{"compound": "orthorhombic La2MgO4", "space_group": "Pbam", "method": "r²SCAN", "unit cell volume [Å³]": 204.1, "number of atoms in the cell": 14}
{"compound": "rhombohedral Fe2BiNbO6", "space_group": "R3", "method": "r2SCAN+rVV10", "unit cell volume (hexagonal axes) [Å³]": 356.5, "number of formula units Z": 3, "volume per atom [Å³]": 11.88}
{"compound": "Li4TaNb3O12", "space_group": "R3", "method": "MACE-MPA-0+D3(BJ) (machine-learned potential)", "unit cell volume (hexagonal axes, 60 atoms) [Å³]": 643.3}
{"compound": "orthorhombic Hf3TaO6", "space_group": "Cmm2", "method": "r²SCAN", "unit cell volume [Å³]": 216.2, "number of formula units Z": 2, "volume per atom [Å³]": 10.81}
{"compound": "YLu3W4N12", "space_group": "C2", "method": "GGA-PBEsol", "unit cell volume (40 atoms) [Å³]": 587.6}
{"compound": "cubic Co7Cu", "space_group": "Fm-3m", "method": "HSE", "unit cell volume [Å³]": 381.4, "number of atoms in the cell": 32, "volume per atom [Å³]": 11.92}
{"compound": "orthorhombic Ba2Pd8P", "space_group": "Amm2", "method": "r²SCAN", "unit cell volume [Å³]": 428.1, "number of atoms in the cell": 22}
{"compound": "tetragonal LaCoGe3", "space_group": "I4mm", "method": "r2SCAN+D3", "unit cell volume (Z = 2) [Å³]": 182.7}